At the a thermal average over PBEsol's bands (fitted to HSE06's, with spin-orbit coupling) level, CsRbAu$_{2}$ [Fm$\bar{3}$m] (carriers: electrons) shows an electron conductivity effective mass (HSE06) of 0.257 m_e.